Calculated properties

r²SCAN run on CaLa2Pt intermetallic (#63) finished: 450 nm reflectance = 49 %, 550 nm reflectance = 62 %, 633 nm reflectance = 61 %, 650 nm reflectance = 62 %
r²SCAN run on niobium germanide Nb2Ge (#62) finished: 450 nm reflectance = 50 %, 550 nm reflectance = 54 %, 633 nm reflectance = 56 %, 650 nm reflectance = 56 %
r²SCAN run on BaRhAl6 intermetallic (#123) finished: 450 nm reflectance = 51 %, 550 nm reflectance = 48 %, 633 nm reflectance = 51 %, 650 nm reflectance = 53 %
r²SCAN run on Ba2BiMgO6 (Fm-3m) finished: 450 nm reflectance = 11 %, 550 nm reflectance = 10 %, 633 nm reflectance = 6 %, 650 nm reflectance = 6 %
r²SCAN run on Ta3Mo (Immm) finished: 450 nm reflectance = 51 %, 550 nm reflectance = 50 %, 633 nm reflectance = 54 %, 650 nm reflectance = 55 %
r²SCAN run on platinum silver boride Pt3AgB (#12) finished: 450 nm reflectance = 48 %, 550 nm reflectance = 57 %, 633 nm reflectance = 62 %, 650 nm reflectance = 62 %
r²SCAN run on calcium copper gold phosphide Ca2CuAuP2 (#187) finished: 450 nm reflectance = 44 %, 550 nm reflectance = 48 %, 633 nm reflectance = 47 %, 650 nm reflectance = 46 %
r²SCAN run on La6Co2Ru intermetallic (#12) finished: 450 nm reflectance = 58 %, 550 nm reflectance = 57 %, 633 nm reflectance = 56 %, 650 nm reflectance = 56 %
r²SCAN run on barium iridium silicide Ba2IrSi (#164) finished: 450 nm reflectance = 41 %, 550 nm reflectance = 45 %, 633 nm reflectance = 44 %, 650 nm reflectance = 44 %
r²SCAN run on Y3MgRh4 intermetallic (#166) finished: 450 nm reflectance = 36 %, 550 nm reflectance = 49 %, 633 nm reflectance = 58 %, 650 nm reflectance = 59 %
r²SCAN run on titanium niobium indium carbide TiNbInC (#187) finished: 450 nm reflectance = 50 %, 550 nm reflectance = 49 %, 633 nm reflectance = 46 %, 650 nm reflectance = 47 %
r²SCAN run on Sc2NiIr intermetallic (#123) finished: 450 nm reflectance = 32 %, 550 nm reflectance = 38 %, 633 nm reflectance = 49 %, 650 nm reflectance = 53 %
r²SCAN run on Ca2AuSn intermetallic (#123) finished: 450 nm reflectance = 45 %, 550 nm reflectance = 56 %, 633 nm reflectance = 68 %, 650 nm reflectance = 70 %
r²SCAN run on tantalum nickel germanide Ta4NiGe (#97) finished: 450 nm reflectance = 49 %, 550 nm reflectance = 47 %, 633 nm reflectance = 51 %, 650 nm reflectance = 52 %
r²SCAN run on Mg2CuAu4 intermetallic (#139) finished: 450 nm reflectance = 67 %, 550 nm reflectance = 72 %, 633 nm reflectance = 74 %, 650 nm reflectance = 75 %
r²SCAN run on Zr12InSn3 intermetallic (#123) finished: 450 nm reflectance = 54 %, 550 nm reflectance = 50 %, 633 nm reflectance = 53 %, 650 nm reflectance = 55 %